First-principles data

ZrHf2S2Se4 in C2
functional: BEEF-vdW
average volume per atom: 26.7 A^3/atom

RhZn2Ga in P2_1/m
functional: r²SCAN
cell length a: 5.201 angstrom
unit-cell parameter b: 4.136 angstrom
unit cell dimension c: 5.309 angstrom
density: 8.959 g/cm3
nearest-neighbor distance averaged over all atoms: 2.498 angstrom
β (conventional cell): 99.97 degrees

amorphous HfSiO (atomic ratio Hf:Si:O = 16.7:16.7:66.7), La incorporated on the Hf site (La_{Hf})
functional: HSE06
remark: this method failed its lab check; a learned potential made the glass
standard deviation of the (0/-1) charge transition level above the VBM across sites: 0.35 eV

CdZnTeSe in R3m, hole carriers
functional: HSE06 + spin-orbit coupling
peak τ-scaled power factor σS²/τ at 300 K under the constraint abs(S) ≥ 100 μV K⁻¹: 3.2 ×10¹⁰ W/(m K² s)

Ti4Mo3Ga in Pmmm
functional: r²SCAN
Ti 3d PDOS at EF (states/eV/Ti atom): 0.79
Mo 4d PDOS at EF (states/eV/Mo atom): 1.01
Ga 4s PDOS at EF (states/eV/Ga atom): 0.032
Ga 4p PDOS at EF (states/eV/Ga atom): 0.28

Sr7Ir4O19 in P-1
functional: r²SCAN
elastic tensor component C45: -1.7 GPa
elastic tensor component C46: 0.3 GPa
elastic tensor component C56: 2.5 GPa

AgGaAl5 in P4/mmm
functional: r²SCAN
density of electronic states at εF: 0.41 per eV per atom

Ag1.467Cu0.533ZnSnS4 in I-42m, disordered solid solution
functional: r²SCAN
mean nearest-neighbor Ag–S bond distance: 2.53 angstrom
mean nearest-neighbor Cu–S bond distance: 2.32 angstrom

Cs2OsH7 in C2/c
functional: r²SCAN
splitting between the top valence band and the next same-spin band: 0.03 eV

BeZn4SSe4 in R3m, lattice fixed to that of BeCd4SSe4
functional: GGA-PBEsol
lowest zone-centre optic mode frequency (negative when imaginary): 40.84 cm^-1

zinc-blende MgSe in F-43m, Al on Mg's site, in the growth that favours it most
functional: r2SCAN+rVV10 with HSE06 band edges
remark: further charges may be stable
defect formation energy at the valence band maximum (q = +1): -2.15 eV
defect formation energy at the valence band maximum (q = -1): 5.04 eV

HfGeO4 in I4_1/amd
functional: GGA-PBEsol
heat of formation: -2.72 eV per atom